{"formula": "rhombohedral BaBiO3", "case": "Bi 4f core level, reference: bismuth, in space group 166", "xc": "DFT-r2SCAN", "binding energy shift [eV]": 0.33, "initial state part of the shift [eV]": -0.44, "screening part of the shift [eV]": 0.77}